First-principles data

Compound; Symmetry; Theory; Result
WMo3; C2/m; EAM (force field); "unit cell volume 126.0 Å³; number of formula units Z 2; volume per atom 15.75 Å³"
HfVS3Se; Pm, monoclinic; r²SCAN+rVV10; unit cell volume (Z = 1) 124.5 Å³
LiNd6O4(BO3)3F2; C2/c, monoclinic; r²SCAN; unit cell volume (Z = 4) 1316 Å³
magnesium metastannate; C2/m, monoclinic; GGA-PBE; unit cell volume (20 atoms) 245.9 Å³
Na2GeAs2; Ibam, orthorhombic; r²SCAN+rVV10; unit cell volume (20 atoms) 494.2 Å³
CsAlSe2; C2/c; r²SCAN; "unit cell volume (16 atoms) 557.0 Å³; volume per atom 34.81 Å³"
AgFeO(SeO3); P21, monoclinic; r²SCAN+U+rVV10; unit cell volume (14 atoms) 196.8 Å³
Rb2Cd2OS2; P-1, triclinic; HSE06; "unit cell volume 180.4 Å³; number of atoms in the cell 7"